[r2SCAN] Al2La2Ge3 [No. 12]: elastic constant (C44) = 47.4 GPa, elastic constant (C55) = 45.7 GPa, elastic constant (C66) = 42.1 GPa, elastic constant (C15) = -14.9 GPa, elastic constant (C25) = 2.1 GPa, elastic constant (C35) = 2.1 GPa